PBEsol+DMFT gives Pd3Ge (space group Pm-3m, No. 221) a linear specific heat coefficient γ of 1.480 mJ/(mol K²).
PBEsol+DMFT predicts that the (100) face of PrRuGe (space group P4/nmm, No. 129) (4.2 Å thick) has a linear specific heat coefficient γ of 7.389 mJ/(mol K²).
PBEsol+DMFT gives MoAg2 (space group Immm, No. 71) a linear specific heat coefficient γ of 21.885 mJ/(mol K²).
PBEsol+DMFT predicts that Ti2FeIr2CuGa2 (space group P-4m2) has a linear specific heat coefficient γ of 29.296 mJ/(mol K²).